DFT results

crystal & symmetry & functional & result \\
\hline
LaPt2GaAl & P4/nmm & r2SCAN & worst-axis resistivity scaling figure of merit ρ0 × λ 28.1 ×10⁻¹⁶ Ω m² \\
intermetallic Ca2IrZn7 & #115 & r2SCAN & worst-axis resistivity scaling figure of merit ρ0 × λ 51.5 ×10⁻¹⁶ Ω m² \\
intermetallic Ti3Ga & #139 & r2SCAN & worst-axis resistivity scaling figure of merit ρ0 × λ 35.1 ×10⁻¹⁶ Ω m² \\
Ca5Ag12Zn2 & C2/m & r2SCAN & worst-axis resistivity scaling figure of merit ρ0 × λ 27.6 ×10⁻¹⁶ Ω m² \\
U2OsAl3 & P63/mmc & r2SCAN & worst-axis resistivity scaling figure of merit ρ0 × λ 28.9 ×10⁻¹⁶ Ω m²; degree of spin polarization of the current -39 % \\
La2Ni2Ag & P4/mbm & r2SCAN & worst-axis resistivity scaling figure of merit ρ0 × λ 17.5 ×10⁻¹⁶ Ω m² \\
intermetallic FePd2 & #139 & r2SCAN & worst-axis resistivity scaling figure of merit ρ0 × λ 13.0 ×10⁻¹⁶ Ω m²; degree of spin polarization of the current 62 % \\
titanium copper selenide Ti6CuSe2 & #189 & r2SCAN & worst-axis resistivity scaling figure of merit ρ0 × λ 72.7 ×10⁻¹⁶ Ω m² \\
zirconium aluminum germanide Zr3AlGe5 & #38 & r2SCAN & worst-axis resistivity scaling figure of merit ρ0 × λ 80.6 ×10⁻¹⁶ Ω m² \\
intermetallic TiNb2Mo & #123 & r2SCAN & worst-axis resistivity scaling figure of merit ρ0 × λ 11.9 ×10⁻¹⁶ Ω m² \\
intermetallic YPtIn2 & #63 & r2SCAN & worst-axis resistivity scaling figure of merit ρ0 × λ 33.3 ×10⁻¹⁶ Ω m² \\
BaAu2BiP & P21/m & r2SCAN+rVV10 & worst-axis resistivity scaling figure of merit ρ0 × λ 505 ×10⁻¹⁶ Ω m² \\
palladium telluride PdTe2 & #36 & r2SCAN+rVV10 & worst-axis resistivity scaling figure of merit ρ0 × λ 24.7 ×10⁻¹⁶ Ω m² \\
Ba2SnTaO6 & I4/m & r2SCAN & worst-axis resistivity scaling figure of merit ρ0 × λ 30.2 ×10⁻¹⁶ Ω m² \\
intermetallic Sr6PtAu2 & #14 & r2SCAN & worst-axis resistivity scaling figure of merit ρ0 × λ 48.6 ×10⁻¹⁶ Ω m² \\
YNi4Sn & Cmmm & r2SCAN & worst-axis resistivity scaling figure of merit ρ0 × λ 12.1 ×10⁻¹⁶ Ω m² \\